According to HSE06, BaTeCl (C2/m) has a volume of the conventional unit cell of 418.3 Å³ and a number of atoms in the cell of 12.
According to r2SCAN, KRbS (P42/mmc) has a cell volume (6 atoms) of 220.0 Å³.
At the r2SCAN level, VPdAu (C2/m) shows a unit-cell volume of 185.2 Å³ and a number of atoms in the cell of 12.
According to r2SCAN+rVV10, 1T-germanium(IV) sulfide (P-3m1) has a conventional cell volume of 59.46 Å³ and a number of atoms in the cell of 3.
At the r2SCAN level, Ce3As2S (Immm) shows a volume of the unit cell (Z = 2) of 325.9 Å³.
According to PBEsol, Pd2OCl2 (palladium(II) oxychloride) (I41/amd) has a unit-cell volume of 392.6 Å³ and a number of formula units Z of 4.
According to r2SCAN, KNaV2O6 (C2/c) has a unit-cell volume of 594.0 Å³ and a number of formula units Z of 4.
At the r2SCAN+SOC level, Zr2Ti3Al (R-3m) shows a unit-cell volume (hexagonal axes) of 343.9 Å³, a number of atoms in the cell of 18 and a volume per atom of 19.11 Å³.
According to SevenNet-l3i5 (machine-learned potential), CaPb2TeO6 (Fm-3m) has a volume of the unit cell (40 atoms) of 589.5 Å³ and a volume per atom of 14.74 Å³.
At the LDA level, CdZnSeTe (R3m) shows a unit cell volume (hexagonal axes, 12 atoms) of 321.9 Å³ and a volume per atom of 26.83 Å³.
At the rev-vdW-DF2 level, Y2PtNi (P4/mmm) shows a cell volume V (4 atoms) of 79.97 Å³ and a volume per atom of 19.99 Å³.
At the r2SCAN+rVV10 level, MgHg2Zn3S6 (Cm) shows a unit cell volume of 522.1 Å³ and a number of atoms in the cell of 24.
At the r2SCAN+U level, Ba10CuRu4O20 (I4/m) shows a volume of the conventional unit cell of 1084 Å³ and a number of formula units Z of 2.
At the MACE-MPA-0 (machine-learned potential) level, BaSrLuFeO6 (F-43m) shows a unit cell volume of 548.5 Å³ and a number of atoms in the cell of 40.
At the PBEsol level, In2GaSb3 (P-3m1) shows a unit cell volume (6 atoms) of 156.2 Å³ and a volume per atom of 26.03 Å³.
At the vdW-DF3-opt2 level, CaIrCoSi2 (I-4m2) shows a unit-cell volume of 157.7 Å³ and a number of formula units Z of 2.
At the revPBE+D3 level, zinc-blende beryllium selenide (F-43m) shows a cell volume V (Z = 4) of 130.6 Å³ and a volume per atom of 16.32 Å³.
At the rev-vdW-DF2 level, Mo4Te7Se (Cm) shows a cell volume (24 atoms) of 594.5 Å³ and a volume per atom of 24.77 Å³.
At the PBE level, Pr2Co13B4 (P-6m2) shows a unit cell volume of 219.3 Å³, a number of formula units Z of 1 and a volume per atom of 11.54 Å³.
At the PBEsol level, Mn2Fe2PtNi3 (I4mm) shows a unit-cell volume (Z = 2) of 181.6 Å³ and a volume per atom of 11.35 Å³.
According to r2SCAN+U, MnF2 (manganese difluoride) (P-3m1) has a cell volume (Z = 4) of 156.4 Å³ and a volume per atom of 13.03 Å³.
At the PBE level, Y3Fe2In7 (R-3m) shows a volume of the conventional unit cell (hexagonal axes) of 835.9 Å³ and a number of atoms in the cell of 36.
At the r2SCAN+rVV10 level, BeAl2Ge2As4 (R-3m) shows a unit cell volume (hexagonal axes) of 564.0 Å³, a number of atoms in the cell of 27 and a volume per atom of 20.89 Å³.
At the PBE level, CrFeB8 (P2/m) shows a cell volume of 72.87 Å³, a number of formula units Z of 1 and a volume per atom of 7.287 Å³.